| Crystal | Symmetry | Theory | Ratio of the lowest phonon gap's upper edge to its lower by r2SCAN (1 if there is no gap) | Highest phonon by r2SCAN [cm⁻¹] | Lowest optical phonon at Γ (negative if imaginary) by r2SCAN [cm⁻¹] |
|---|---|---|---|---|---|
| monoclinic CdP4 (cadmium tetraphosphide) | P21/c, no. 14 | r2SCAN, harmonic | 1.25 | 486 | 33 |